formula	symmetry	functional	remark	result
RbLiHgCl$_4$	I-4	r2SCAN+rVV10	-	total magnetic moment 0.00 μB/formula unit
Cu2HgGeSeS3	Cm	HSE06	-	magnetic moment 0.00 μB/formula unit
Y$_3$AlSb$_4$	P3m1	r2SCAN+rVV10	-	total magnetic moment per formula unit 0.00 μB
AgAu$_4$Sn	C2/m	r2SCAN	-	net magnetic moment 0.00 μB/formula unit
PbMgSe$_2$	R-3m	r2SCAN+rVV10	-	total magnetic moment 0.00 μB per formula unit
Ba$_2$PdGeSi$_2$	Pmm2	optB88-vdW	-	total magnetic moment 0.00 μB per formula unit
Pb$_3$CdSe$_4$	Pm-3m	r2SCAN+rVV10	-	magnetic moment 0.00 μB per formula unit
Ni3SnAs	Pnma	r2SCAN	-	net magnetic moment 0.00 μB per formula unit
CoTcO3	Fddd	r2SCAN+U	-	total spin moment per formula unit 0.00 μB
lacunar spinel AlV$_4$S$_8$	F-43m	rVV10	-	total spin moment 0.97 μB per formula unit
wurtzite-derived Zn$_2$PN$_3$	-	r2SCAN	-	magnetic moment per formula unit 0.00 μB
PdCrO$_4$	Cmcm	r2SCAN	-	magnetic moment 0.00 μB per formula unit
InV2O6	P-1	r2SCAN	the magnetic order is undecided	total magnetic moment 1.00 μB per formula unit
Ba$_3$FeMo$_2$O$_{12}$	C2/c	r2SCAN	-	total magnetic moment 0.00 μB per formula unit
Nb$_2$OsH$_2$	I4/mmm	r2SCAN	-	total spin moment 0.00 μB per formula unit
Bi$_2$Se$_3$	P2$_1$2$_1$2$_1$	r2SCAN+rVV10	-	magnetic moment 0.00 μB per formula unit